PBEsol run on AlGa2P2As [Imm2] finished: longitudinal wave velocity of the polycrystalline aggregate = 5.992 km s⁻¹, aggregate shear-wave velocity VS = 3.449 km s⁻¹, Debye temperature (elastic) = 413.1 K